Compound	Space group	System	Method	Remark	Result
Ba2Zn4Ga	No. 11	-	r²SCAN	-	G 10.5 GPa; elastic modulus (E) 28.6 GPa; Poisson ratio 0.36; mass density 5.62 g/cm³; inverse volume compressibility 32.8 GPa; universal anisotropy 3.0
ordered Ti3In0.5Al0.5	No. 187	-	r²SCAN	-	slope of ln(magnetic moment) vs. ln(volume) 5.69; inverse volume compressibility 111 GPa
TiTaPd2	No. 123	-	r²SCAN	-	free-carrier plasma energy without interband screening 5.48 eV; minimum Drude plasma frequency over polarization directions 4.92 eV; lowest bulk plasmon energy 12.59 eV; −ε1/ε2 at 633 nm 0.62; αs (opaque sample) 35 %; luminous transmittance T_lum for a 10 nm thin film 29 %
Y2SiO4S	Pbcm	(010) surface, ending in Y over 2 O	r²SCAN	-	computed energy gap at the surface 2.43 eV
Sr3Mg9Ag2	Immm	-	r²SCAN	-	free-carrier plasma energy without interband screening 4.38 eV; minimum Drude plasma frequency over polarization directions 3.66 eV; lowest bulk plasmon energy 9.61 eV; −ε1/ε2 at 633 nm 1.6; αs (opaque sample) 22 %; luminous transmittance T_lum for a 10 nm thin film 43 %
KMoBr6	No. 166	-	MACE-MPA-0 (machine-learned potential)	doubtful: it relaxed to a cell whose proportions differ from the given one's by over 8%	volume 36 Å3/atom
MgAl2S4	Pnma	Al vacancy, site 4a at 0 0 0, in the growth that favours it most	r2SCAN with HSE06 band edges	-	energy of formation for net charge +3 with the electron chemical potential at the VBM 0.60 eV; energy of formation for net charge +2 with the electron chemical potential at the VBM 1.16 eV; energy of formation for net charge +1 with the electron chemical potential at the VBM 2.03 eV; energy of formation for net charge -1 with the electron chemical potential at the VBM 4.30 eV; energy of formation for net charge -2 with the electron chemical potential at the VBM 6.18 eV; energy of formation for net charge -3 with the electron chemical potential at the VBM 8.44 eV
In4Al3As2Sb5	R3m	+3% uniaxial strain along [0001], other dimensions held	HISS	-	computed lowest direct bandgap 0.311 eV; strain energy Es 9.437 meV atom⁻¹; axial stress under uniaxial loading (tensile positive) 3.274 GPa
BiFe2SbO8	No. 44	-	r2SCAN+U	-	net magnetization 0.0 Bohr magnetons per atom
In3GaTe2S2	No. 6	-	GGA-PBEsol	-	average distance from Te to its 3 nearest neighbors 2.787 Å
Au3SbS3	R3c	O on S's site, in the growth that favours it most	r2SCAN with HSE06 band edges	further charges may be stable	midgap formation energy 1.35 eV
CrF3	No. 227	-	r2SCAN+U	-	effective mass of electrons 9.60 m_0
ErMoO4F	No. 14	Er-site Dy, under the most favorable growth conditions for the defect	r2SCAN with HSE06 band edges	-	midgap formation energy -0.01 eV
W3Mn3C	Fd-3m	-	r²SCAN	-	μ0M 0.40 T; degree of spin polarisation at the Fermi energy 10 %
La3HfN2	No. 139	-	M06-SX	-	D(E) averaged from about 0.2 eV below to about 0.2 eV above EF 0.568 states/eV per atom
Ca3SiO	No. 74	(121) surface plane, 2 Ca termination above Ca	r²SCAN	The ionisation energy lies outside the usual range, so it may be wrong	E_surf 0.9 J m-2
FeIr3	Pm-3m	-	r²SCAN	-	enthalpy of formation -0.1 eV/atom
In3Ga8	Immm	-	r²SCAN	-	maximum ρλ over the transport axes 16.4 ×10⁻¹⁶ Ω m²
TiTa8	No. 139	(100) surface plane, film 9.8 angstroms in thickness	r²SCAN	-	E_surf 2.7 J m-2
Ba2MgTeO6	Fm-3m	-	an optimally tuned hybrid (PBE-based)	-	tuned short-range Fock exchange fraction α 25.7 %; mean-square spread of the Wannier orbital chosen for optimal tuning 1.72 Å²
AuInSnS3	No. 63	-	HSE06 + SOC	-	undoped electrical conductivity over relaxation time at 600 K 4.3e-05 ×10¹⁸ per Ω m s; undoped electrical conductivity over relaxation time at 900 K 0.0045 ×10¹⁸ per Ω m s
CrV2(PO4)3	No. 15	-	r2SCAN+U shifted to the HSE06 gap	-	computed absorption edge offset above Eg 0.05 eV; energy at which direct absorption first reaches 10 per micrometre 3.87 eV; α_dir(589 nm) 0.00 per μm; limiting efficiency of a 0.5-micrometre-thick solar cell based on the direct absorption spectrum 11.5 %
Ti3Bi	P63/mmc	-	r²SCAN	-	volume 19 Å3/atom
Fr2WF6	No. 139	-	HSE06	-	computed band-gap energy 2.1 eV